Calculated properties

Task: estimate the DFT-HSE06 result for Cs2HgPo (space group Fm-3m).
Answer: calculated bandgap 2.21 eV

Task: estimate the BEEF-vdW result for CoIn6 (space group P4/mmm, tetragonal) (+2% uniaxial strain along [100], other dimensions held).
Answer: calculated bandgap 0.00 eV

Task: estimate the DFT-r2SCAN result for VSb (space group P6/mmm).
Answer: calculated bandgap 0.00 eV

Q: What does GW (G0W0 from HSE06) give for MgMnSe2 (space group P-4m2, tetragonal) (at 3 GPa)?
A: The calculated bandgap is 3.18 eV.

Q: What does DFT-r2SCAN give for Ce6PuO12 (space group R-3, rhombohedral)?
A: The calculated bandgap is 0.00 eV.

Q: What does DFT-r2SCAN give for MgZn3CdTe5 (space group P1, triclinic)?
A: The calculated bandgap is 1.87 eV.

Q: What does DFT-HSE06 give for Cu2MnSn3S8 (space group R-3m, rhombohedral)?
A: The calculated bandgap is 0.81 eV.

Task: estimate the DFT-HSE06 result for Ba2Sc2(B2O5)(BO3)2 (space group C2/c).
Answer: calculated bandgap 5.32 eV

Q: What does DFT-r2SCAN give for Li2AgNpS4 (space group P2/m)?
A: The calculated bandgap is 0.00 eV.

Task: estimate the DFT-HSE06 result for perovskite GdScO3.
Answer: calculated bandgap 6.18 eV

Q: What does HSEsol give for BeLi2Cl4 (space group I-42m, tetragonal) (on the lattice of BeLi2Br4)?
A: The calculated bandgap is 6.88 eV.

Task: estimate the r2SCAN+rVV10 result for Ba2Sr4Er3Nb3O18 (space group P-3) (no spin) (remark: 4f levels left out).
Answer: calculated bandgap 3.76 eV